Simulation summary

Au2Al2SeS3 (Cm, No. 8) by HSE → mean distance from the Al site to its 4 nearest neighbours 2.373 Å
Ti2Fe2IrPdAl2 (P-4m2, No. 115) by r²SCAN → mean Bader charge (Ti) 1.45 e, mean Bader charge (Fe) -0.76 e, mean Bader charge (Ir) -2.89 e, mean Bader charge (Pd) -2.04 e, mean Bader charge (Al) 1.78 e
Ac3Si2S8I (C2/c, No. 15), sulfur vacancy, site 8f at 0.22 0.43 0.41, in the growth that favours it most by r2SCAN+rVV10 with HSE06 band edges (remark: further charges may be stable) → formation energy with Fermi level in mid gap 1.56 eV
TiO2(001) surface (Pnma, No. 62), 18.1 Å film by HSEsol → computed smallest direct gap 4.257 eV [experiment: bulk TiO2 (anatase, I41/amd): smallest direct gap 3.5 eV]
Y4Ga2O9 (P21/c, No. 14), excess electron self-trapped as a small polaron by r²SCAN → trapping energy 0.65 eV, level below conduction band 2.39 eV, distortion energy 1.74 eV, hopping barrier 0.65 eV
MgAgAs-type HfNiSn by HSE → computed least direct gap 1.50 eV, computed band gap with spin-orbit coupling 0.40 eV [experiment: band gap 0.22 eV (half-Heusler, approximate, undoped)]
Cr(C3H6O)2(SCN)2 (P-1, No. 2) by r2SCAN+rVV10 → bulk modulus 13 GPa
Co3PdN (Pm-3m), neutral H interstitial, 35-atom cell, from the pure elements by PET-OMat-S (machine-learned potential) → formation energy 0.25 eV
AgSn5 (Fmmm, No. 69), neutral antisite silver on the tin sublattice (site 2 of 3), 24-atom cell by HISS → density of states within about 0.4 eV of the Fermi level 0.384 states/eV per atom
TeSe5 (C2, No. 5), p-type transport by r2SCAN + SOC (remark: The undoped crystal's own electrons and holes change the coefficient by 10 μV/K or more up to 10¹⁸ per cm³ at 900 K, and the second set's often at heavier doping and lower temperature too. Those values hang on the gap, and on giving electrons and holes the same relaxation time. r2SCAN usually makes a gap too narrow. HSE06 gives these bands a gap of 1.30 eV) → highest power factor over relaxation time (300 K) 37 ×10¹⁰ W/(m K² s), highest power factor over relaxation time (600 K) 73 ×10¹⁰ W/(m K² s), highest power factor over relaxation time (900 K) 98 ×10¹⁰ W/(m K² s)
Mg2TaMoO6 (R3, No. 146), at 300 K by r2SCAN+U → frequency below which heat is carried (50%) 67 cm-1, frequency below which heat is carried (90%) 125 cm-1
Sc2HfAuN (P4/mmm, No. 123) by r²SCAN → states at Fermi level with spin-orbit coupling 0.35 per eV per atom
Y3AsP2 (I4/mmm, No. 139) by r²SCAN → bulk modulus 87 GPa
PtAuAl4 (P4/mmm, No. 123) by r²SCAN → unscreened plasma energy of free electrons 7.75 eV, least unscreened plasma energy over polarisations 7.61 eV, lowest plasmon 2.76 eV, width of clear window above plasmon 0.00 eV, plasmonic quality −ε1/ε2 at 633 nm 4.0, sunlight absorbed by an opaque piece 20 %
Ba2IrO3 (Immm, No. 71) by r²SCAN → states at Fermi level with spin-orbit coupling 0.34 per eV per atom
Gd3MoO7 (P212121) by r2SCAN+U → bulk modulus 125 GPa
GdY2Rh2PdTl3 (Amm2, No. 38) by r²SCAN → resistivity times mean free path along worst axis 24.4 ×10⁻¹⁶ Ω m², spin polarisation of current 16 %
Ti2TaS5Se (P3m1, No. 156), at 1.5 GPa by r2SCAN+D3(BJ) (remark: without LO-TO splitting) → highest zone-center phonon frequency 413 cm⁻¹
BiNiAtO6 (P-31c, No. 163) by r2SCAN+U → distance to the next valence band of its spin 0.34 eV
CdHg4Se3STe (C2221, No. 20), +2% biaxial strain in the (010) plane by r²SCAN → longest distance from Te to its first shell of neighbours 2.818 Å, strain normal to the (010) plane -3.146 %
InV3O9 (C2/c, No. 15), electron transport by HSE06 + SOC → Seebeck coefficient at 600 K (doping 1e+18 per cm³) -726 μV/K, Seebeck coefficient at 600 K (doping 1e+19 per cm³) -528 μV/K, Seebeck coefficient at 600 K (doping 1e+20 per cm³) -330 μV/K, Seebeck coefficient at 600 K (doping 1e+21 per cm³) -132 μV/K
Ga2Se5(20-1) surface (C2/m, No. 12) by r2SCAN+rVV10 → surface energy 0.15 J/m²
cubic HfN(100) deposited on β-ZrMo2O8(001) by r2SCAN+rVV10 (remark: this method failed a lab check: work of separation) → work of separation 2.76 J/m²
Rb2SrPuBr6 (P21/c) by r2SCAN+U → electrons per atom (filled shells, Rb 4p) 6.0, band centre from the valence band top (filled shells, Rb 4p) -13.12 eV, electrons per atom (filled shells, Pu 6d) 1.0, band centre from the valence band top (filled shells, Pu 6d) -5.36 eV, electrons per atom (filled shells, Pu 5f) 6.0, band centre from the valence band top (filled shells, Pu 5f) -0.36 eV
Bi4SSe3Te2 (R3m, No. 160) by LDA → mean electron effective mass 0.14 electron masses
Hf4ZrS4Se6 (Cm, No. 8), freestanding sheet, 1 layer by r2SCAN+D3(BJ) → cleavage energy 0.34 J/m²
Pd17Se15 (Pm-3m, No. 221) by r²SCAN → bulk modulus 109 GPa
antifluorite K2O (Fm-3m) by optB88-vdW → formation energy -1.28 eV per atom [experiment: formation enthalpy -86.4 kcal/mol, or -1.25 eV/atom (anti-fluorite, 298 K)]
Mg2AgGe2 (P4/mbm, No. 127) by r²SCAN → field gradient Vzz (Mg) 0.74 ×10²¹ V/m², field gradient's asymmetry (Mg) 0.27, quadrupole coupling size (Mg) 3.56 MHz, highest NQR line (Mg) 1.05 MHz, field gradient Vzz (Ag) 10.6 ×10²¹ V/m², field gradient's asymmetry (Ag) 0.00
CaZnO2 (P3m1, No. 156) by r²SCAN → shear modulus 42 GPa, Young's modulus 112 GPa
Sr8BiSb3O2 (Amm2) by r²SCAN → hole mass (harmonic mean over directions) 0.304 m_e
Sr2IrCoSi2 (P-4m2, No. 115) by GGA-PBEsol → lowest optical phonon at the zone centre (negative if imaginary) 97.21 cm⁻¹